Calculated properties

| formula | symmetry | system | functional | result | measured |
|---|---|---|---|---|---|
| Chevrel-phase PbMo$_{6}$Se$_{6}$S$_{2}$ | - | - | r²SCAN | theoretical density 6.95 g/cm3; cohesive energy (E$_{coh}$) 4.52 eV atom⁻¹; density of states at the Fermi level 0.542 per eV per atom | - |
| rhombohedral MnFe$_{2}$HfO$_{6}$ | R3, no. 146 | - | r²SCAN+U | theoretical density 6.62 g/cm3 | - |
| trigonal K$_{3}$H | P$\bar{3}$m1, no. 164 | - | r²SCAN+rVV10 | formation enthalpy -0.10 eV atom⁻¹ | - |
| B1 BaS | - | -0.75% (111) biaxial strain | PBE0 | theoretical lowest direct bandgap 4.105 eV | unstrained BaS (NaCl type, Fm-3m): smallest direct gap 3.94 eV (single crystal, 2 K, direct gap at X point) |